Within r2SCAN meta-GGA, Na2MoO3(SeO3) in P213, No. 198 (at a temperature of 300 K) is found to have a lattice thermal conductivity of 1.2 W/(m K), an isotopically pure lattice thermal conductivity of 1.2 W/(m K), a lattice thermal conductivity in 100 nm grains of 1.0 W/(m K), a lattice thermal diffusivity of 0.54 mm²/s, an isochoric heat capacity of 2.20 MJ/(m³ K) and a heat capacity weighted anharmonic linewidth percent of frequency of 4.7.
ordered Sc0.5Al0.5N in Pmc21, No. 26 (at a temperature of 600 K) was studied in r2SCAN meta-GGA, where its lattice thermal conductivity equals 24 W/(m K), its isotopically pure lattice thermal conductivity equals 24 W/(m K), its lattice thermal conductivity in 100 nm grains equals 16 W/(m K), its lattice thermal diffusivity equals 7.9 mm²/s, its isochoric heat capacity equals 3.06 MJ/(m³ K) and its heat capacity weighted anharmonic linewidth percent of frequency equals 1.2.
ordered Sn0.5Ge0.5O2 in Cmmm, No. 65 (at a temperature of 600 K) was studied in r2SCAN meta-GGA, where its lattice thermal conductivity (a) equals 16 W/(m K), its lattice thermal conductivity (b) equals 11 W/(m K) and its lattice thermal conductivity (c) equals 17 W/(m K).
TaNiS5 in Cmcm, No. 63 (at a temperature of 300 K) was studied in r²SCAN+rVV10 (remark: metallic, and in good metals electrons carry most of the heat; the lattice part leaves out scattering by electrons, so may be too high), where its lattice thermal conductivity (a) equals 24 W/(m K), its lattice thermal conductivity (b) equals 2.6 W/(m K) and its lattice thermal conductivity (c) equals 11 W/(m K).
Within r²SCAN+U, Ba3CoRu2O9 in P-3m1, No. 164 (at a temperature of 300 K) is found to have a lattice thermal conductivity (a) of 6.5 W/(m K), a lattice thermal conductivity (b) of 6.5 W/(m K) and a lattice thermal conductivity (c) of 5.9 W/(m K).
Within r²SCAN+rVV10, Hg2GeSe4 in I-4, No. 82 (at a temperature of 300 K) is found to have a lattice thermal conductivity (a) of 1.2 W/(m K), a lattice thermal conductivity (b) of 1.2 W/(m K) and a lattice thermal conductivity (c) of 0.89 W/(m K).
2H delafossite YCuO2 (at a temperature of 600 K) was studied in r2SCAN meta-GGA, where its lattice thermal conductivity equals 9.4 W/(m K), its isotopically pure lattice thermal conductivity equals 9.4 W/(m K), its lattice thermal conductivity in 100 nm grains equals 5.6 W/(m K), its lattice thermal diffusivity equals 3.7 mm²/s, its isochoric heat capacity equals 2.55 MJ/(m³ K) and its heat capacity weighted anharmonic linewidth percent of frequency equals 4.1.
NiU3O10 in P-1, No. 2 (at a temperature of 300 K) was studied in r²SCAN+U, where its lattice thermal conductivity (a) equals 4.7 W/(m K), its lattice thermal conductivity (b) equals 5.2 W/(m K) and its lattice thermal conductivity (c) equals 4.3 W/(m K).